| Crystal | Symmetry | Theory | Result |
|---|---|---|---|
| monoclinic Cu$_2$BaF$_7$ | C2/c | r2SCAN | Ba 5d partial density of states at the Fermi level per eV per Ba atom 0.004; Cu 3d partial density of states at the Fermi level per eV per Cu atom 0.43; F 2p partial density of states at the Fermi level per eV per F atom 0.056 |
| tetragonal Pt$_9$Ni$_2$Cr | P4/mmm | r2SCAN | Cr 3d partial density of states at the Fermi level per eV per Cr atom 1.31; Ni 3d partial density of states at the Fermi level per eV per Ni atom 1.78; Pt 5d partial density of states at the Fermi level per eV per Pt atom 1.06 |
| tetragonal Ga$_2$RhNiY | P4/nmm | r2SCAN | Y 4d partial density of states at the Fermi level per eV per Y atom 0.72; Ni 3d partial density of states at the Fermi level per eV per Ni atom 0.47; Rh 4d partial density of states at the Fermi level per eV per Rh atom 0.27; Ga 4s partial density of states at the Fermi level per eV per Ga atom 0.034; Ga 4p partial density of states at the Fermi level per eV per Ga atom 0.40 |
| tetragonal PdBa$_2$O$_4$ | I4/mmm | r2SCAN | Ba 5d partial density of states at the Fermi level per eV per Ba atom 0.049; Pd 4d partial density of states at the Fermi level per eV per Pd atom 1.32; O 2p partial density of states at the Fermi level per eV per O atom 0.50 |
| orthorhombic Al$_4$Pd$_2$MgSc | Amm2 | r2SCAN | Sc 3d partial density of states at the Fermi level per eV per Sc atom 0.77; Pd 4d partial density of states at the Fermi level per eV per Pd atom 0.12; Al 3p partial density of states at the Fermi level per eV per Al atom 0.33 |
| Y2NiPt3Al2 | P3m1 | r2SCAN | Y 4d partial density of states at the Fermi level per eV per Y atom 0.62; Ni 3d partial density of states at the Fermi level per eV per Ni atom 0.43; Pt 5d partial density of states at the Fermi level per eV per Pt atom 0.15; Al 3p partial density of states at the Fermi level per eV per Al atom 0.60 |
| TiIn | Pmma | r2SCAN | Ti 3d partial density of states at the Fermi level per eV per Ti atom 0.75; In 5s partial density of states at the Fermi level per eV per In atom 0.028; In 5p partial density of states at the Fermi level per eV per In atom 0.16 |
| tetragonal FeMo$_4$Ta$_5$ | P4/mmm | r2SCAN | Ta 5d partial density of states at the Fermi level per eV per Ta atom 0.35; Mo 4d partial density of states at the Fermi level per eV per Mo atom 0.53; Fe 3d partial density of states at the Fermi level per eV per Fe atom 0.52 |
| hexagonal Ni$_{16}$Zr$_3$Tm$_5$As$_{12}$ | P-62m | r2SCAN | Tm 5d partial density of states at the Fermi level per eV per Tm atom 0.31; Zr 4d partial density of states at the Fermi level per eV per Zr atom 0.68; Ni 3d partial density of states at the Fermi level per eV per Ni atom 0.63; As 4s partial density of states at the Fermi level per eV per As atom 0.014; As 4p partial density of states at the Fermi level per eV per As atom 0.26 |
| orthorhombic SnAu$_{14}$Ni | Amm2 | r2SCAN | Ni 3d partial density of states at the Fermi level per eV per Ni atom 1.03; Au 5d partial density of states at the Fermi level per eV per Au atom 0.099; Sn 5s partial density of states at the Fermi level per eV per Sn atom 0.096; Sn 5p partial density of states at the Fermi level per eV per Sn atom 0.52 |
| cubic NdTe (neodymium monotelluride) | Fm-3m | r²SCAN+rVV10 | Nd 5d partial density of states at the Fermi level per eV per Nd atom 0.92; Te 5s partial density of states at the Fermi level per eV per Te atom 0.008; Te 5p partial density of states at the Fermi level per eV per Te atom 0.089 |
| tetragonal ZrS (zirconium monosulfide) | P4/nmm | r2SCAN | Zr 4d partial density of states at the Fermi level per eV per Zr atom 1.12; S 3p partial density of states at the Fermi level per eV per S atom 0.11 |
| tetragonal RhRu$_2$Ta | P4/mmm | r2SCAN | Ta 5d partial density of states at the Fermi level per eV per Ta atom 0.42; Ru 4d partial density of states at the Fermi level per eV per Ru atom 1.13; Rh 4d partial density of states at the Fermi level per eV per Rh atom 0.58 |
| tetragonal Pd$_6$UCa | P4/mmm | r2SCAN | Ca 3d partial density of states at the Fermi level per eV per Ca atom 0.15; U 6d partial density of states at the Fermi level per eV per U atom 0.30; U 5f partial density of states at the Fermi level per eV per U atom 0.95; Pd 4d partial density of states at the Fermi level per eV per Pd atom 0.074 |
| rhombohedral Cu$_3$RhMg$_2$ | R-3m | r2SCAN | Rh 4d partial density of states at the Fermi level per eV per Rh atom 0.50; Cu 3d partial density of states at the Fermi level per eV per Cu atom 0.13 |
| orthorhombic Ni$_4$Fe$_3$ | Immm | r2SCAN | Fe 3d partial density of states at the Fermi level per eV per Fe atom 0.72; Ni 3d partial density of states at the Fermi level per eV per Ni atom 0.54 |
| BiIn2SnTe4 | P2/m | r²SCAN+rVV10 | Te 5s partial density of states at the Fermi level per eV per Te atom 0.026; Te 5p partial density of states at the Fermi level per eV per Te atom 0.30 |
| Sr2Rh2Zn3 | C2/m | r2SCAN | Sr 4d partial density of states at the Fermi level per eV per Sr atom 0.44; Rh 4d partial density of states at the Fermi level per eV per Rh atom 0.46; Zn 3d partial density of states at the Fermi level per eV per Zn atom 0.011 |
| CaBe2Ge2-type Ni$_2$CeAs$_2$ | - | r2SCAN | Ce 5d partial density of states at the Fermi level per eV per Ce atom 0.28; Ce 4f partial density of states at the Fermi level per eV per Ce atom 1.39; Ni 3d partial density of states at the Fermi level per eV per Ni atom 0.44; As 4s partial density of states at the Fermi level per eV per As atom 0.022; As 4p partial density of states at the Fermi level per eV per As atom 0.22 |
| Mg7Al | I4/mmm | r2SCAN | Al 3p partial density of states at the Fermi level per eV per Al atom 0.53 |
| monoclinic Pt$_2$Pd$_5$Fe$_5$ | C2/m | r2SCAN | Fe 3d partial density of states at the Fermi level per eV per Fe atom 0.64; Pd 4d partial density of states at the Fermi level per eV per Pd atom 0.34; Pt 5d partial density of states at the Fermi level per eV per Pt atom 0.29 |
| monoclinic ZnPtRh$_6$ | C2/m | r2SCAN | Rh 4d partial density of states at the Fermi level per eV per Rh atom 1.18; Pt 5d partial density of states at the Fermi level per eV per Pt atom 1.24; Zn 3d partial density of states at the Fermi level per eV per Zn atom 0.027 |
| Sr5Ga2Sn | I4/mcm | r2SCAN | Sr 4d partial density of states at the Fermi level per eV per Sr atom 0.44; Ga 4s partial density of states at the Fermi level per eV per Ga atom 0.008; Ga 4p partial density of states at the Fermi level per eV per Ga atom 0.64; Sn 5s partial density of states at the Fermi level per eV per Sn atom 0.006; Sn 5p partial density of states at the Fermi level per eV per Sn atom 0.34 |
| cubic Al$_3$FeBa | Pm-3m | r2SCAN | Ba 5d partial density of states at the Fermi level per eV per Ba atom 0.59; Fe 3d partial density of states at the Fermi level per eV per Fe atom 0.46; Al 3p partial density of states at the Fermi level per eV per Al atom 0.14 |